DFT results

According to r²SCAN, harmonic, at constant volume, Hf₂ZrN₄ (Cmcm) has a harmonic heat capacity C_V at 298 K (r2SCAN) of 132.3 J/(mol K).

According to r²SCAN, harmonic, at constant volume, Ni₃Ge₂ (Pnma) has a harmonic heat capacity C_V at 298 K (r2SCAN) of 116.0 J/(mol K).

According to r²SCAN+rVV10, harmonic, at constant volume, Cs2Bi4Se7 (P21/m) has a harmonic heat capacity C_V at 298 K (r2SCAN) of 317 J/(mol K).

According to r²SCAN, harmonic, at constant volume, Y₄Al₂O (I4/mmm) (element: O) has a harmonic heat capacity C_V at 298 K (r2SCAN) of 161.0 J/(mol K).

Experiment gives WB (I41/amd) a heat capacity of 33.52 J/(mol K) (298.16 K). According to r²SCAN, harmonic, at constant volume, alpha-WB (I4₁/amd) has a harmonic heat capacity C_V at 298 K (r2SCAN) of 37.2 J/(mol K).

At the r²SCAN, harmonic, at constant volume level, Cu₂HgSiTe₂Se₂ (Fmm2) (element: Hg) shows a harmonic heat capacity C_V at 298 K (r2SCAN) of 188.8 J/(mol K).

At the r²SCAN, harmonic, at constant volume level, GaGe₂Sb (R3m) shows a harmonic heat capacity C_V at 298 K (r2SCAN) of 94.0 J/(mol K).

According to r²SCAN, harmonic, at constant volume, NbPd₂Pt (I4/mmm) has a harmonic heat capacity C_V at 298 K (r2SCAN) of 95.6 J/(mol K).

At the r²SCAN, harmonic, at constant volume level, Mn₃Co₄Al (I4/mmm) shows a harmonic heat capacity C_V at 298 K (r2SCAN) of 176.8 J/(mol K).

According to r²SCAN+rVV10, harmonic, at constant volume, Sr₅Bi₂Te₂ (R3) has a harmonic heat capacity C_V at 298 K (r2SCAN) of 220.5 J/(mol K).

At the r²SCAN, harmonic, at constant volume level, ScSe2 (C2/m) shows a harmonic heat capacity C_V at 298 K (r2SCAN) of 70.8 J/(mol K).

At the r²SCAN, harmonic, at constant volume level, Sc₃GaO₆ (R-3) shows a harmonic heat capacity C_V at 298 K (r2SCAN) of 188 J/(mol K).

According to r²SCAN+rVV10, harmonic, at constant volume, Na₃AgPd₂Te₄ (Pmn2₁) has a harmonic heat capacity C_V at 298 K (r2SCAN) of 242 J/(mol K).

At the r²SCAN+rVV10, harmonic, at constant volume level, RbSc13Ti6S32 (P2/m) shows a harmonic heat capacity C_V at 298 K (r2SCAN) of 1154 J/(mol K).

At the r²SCAN, harmonic, at constant volume level, Ca3BN3 (P4/mmm) shows a harmonic heat capacity C_V at 298 K (r2SCAN) of 132.3 J/(mol K).

According to r²SCAN, harmonic, at constant volume, Y₂WO₆ (P4₂/mnm) has a harmonic heat capacity C_V at 298 K (r2SCAN) of 173.7 J/(mol K).

At the r²SCAN, harmonic, at constant volume level, PdSi₁₂As₆ (R-3) (element: Pd) shows a harmonic heat capacity C_V at 298 K (r2SCAN) of 403 J/(mol K).

At the r²SCAN+rVV10, harmonic, at constant volume level, Pb₃TiO₅ (P2₁/m) shows a harmonic heat capacity C_V at 298 K (r2SCAN) of 188.1 J/(mol K).

According to r²SCAN+rVV10, harmonic, at constant volume, La₃PtSn (Pnma) has a harmonic heat capacity C_V at 298 K (r2SCAN) of 122.5 J/(mol K).

According to r²SCAN, harmonic, at constant volume, Mg₁₆TiAl₁₂ (I-43m) (element: Ti) has a harmonic heat capacity C_V at 298 K (r2SCAN) of 664 J/(mol K).

In experiments on NaF (Fm-3m), the heat capacity is 11.162 cal/(mol K) (rock salt, 298 K). According to r²SCAN, harmonic, at constant volume, rocksalt NaF (Fm-3m) has a harmonic heat capacity C_V at 298 K (r2SCAN) of 44.6 J/(mol K).

According to r²SCAN, harmonic, at constant volume, IrOs₂Te₆ (Pbca) has a harmonic heat capacity C_V at 298 K (r2SCAN) of 214.2 J/(mol K).

According to r²SCAN+rVV10, harmonic, at constant volume, Ti3AlB4 (P-6m2) has a harmonic heat capacity C_V at 298 K (r2SCAN) of 130.4 J/(mol K).

At the r²SCAN, harmonic, at constant volume level, Na₃CuO₂ (Ibam) shows a harmonic heat capacity C_V at 298 K (r2SCAN) of 129.6 J/(mol K).